HSE predicts that orthorhombic NiSbZr2 [No. 38] has a lowest optical phonon at the zone centre (negative if imaginary) of 74.79 cm⁻¹.
r²SCAN gives trigonal Ag2Al2MgSr [No. 164] an interband ε2 (3 eV) of 11 and an interband ε2 (5 eV) of 3.2.
HSE predicts that triclinic CuFNbO3 [No. 2] (temperature: 300) has a share of the heat-carrying phonons' scattering that is by four-phonon collisions at 300 K by the Boltzmann equation in HSE06 of 14.1 % and a free path beyond which half of the heat is carried at 300 K by the Boltzmann equation in HSE06 of 23.5 nm.
HSE gives hexagonal Al3AuGe2Y3 [No. 189] a volume of 20.3 Å³/atom.
r²SCAN gives hexagonal MgSnY [No. 189] a net moment of 0.29 μB/atom.
r²SCAN + SOC gives triclinic magnesium hexafluoroantimonate [No. 2] a valence spin splitting of 0.00 meV, a valence spin splitting coefficient α of 0.00 eV Å, a conduction spin splitting of 0.00 meV and a conduction spin splitting coefficient α of 0.00 eV Å.
r²SCAN gives monoclinic Co2Ge4Ho3 [No. 12] a density of 9.06 g/cm³, an energy above competing phases of 8 meV/atom and a states at Fermi level of 0.46 per eV per atom.
r²SCAN gives H6Mg7O14Si2 phase A a rms displacement at 298 K (Mg, c) of 0.075 Å, a rms displacement at 298 K (Mg, perpendicular to c) of 0.074 Å, a rms displacement at 298 K (H, c) of 0.148 Å, a rms displacement at 298 K (H, perpendicular to c) of 0.139 Å, a rms displacement at 298 K (Si, c) of 0.056 Å and a rms displacement at 298 K (Si, perpendicular to c) of 0.062 Å.
r²SCAN+rVV10 predicts that monoclinic Ba2Cu2Se5Th [No. 12] has an energy above hull of 0.0 meV/atom, a cohesive energy of 4.94 eV/atom, a density of 6.50 g/cm³ and a formation energy with spin-orbit coupling of -1.680 eV/atom.
r²SCAN predicts that orthorhombic elemental tantalum [No. 62] has a bulk modulus of 202 GPa. Measurements on Ta (bcc, Im-3m) find a bulk modulus of 200 GPa.
r²SCAN predicts that rhombohedral F6HfMg [No. 148] has a shear modulus of 24.6 GPa, a Young's modulus of 43.2 GPa, a Poisson ratio of -0.12, a density of 4.37 g/cm³, a hydrostatic bulk modulus of 7.7 GPa and a universal anisotropy index of 3.8.
r²SCAN+rVV10 predicts that trigonal Br6KLiSn [No. 163] has an energy above hull of 43 meV/atom, a cohesive energy of 2.90 eV/atom, a density of 3.72 g/cm³ and a formation energy with spin-orbit coupling of -1.239 eV/atom.